Formula, Space group, Method, Formation energy from the elements [eV atom⁻¹]
NaNi3O6, #63, r²SCAN+U+rVV10, -1.0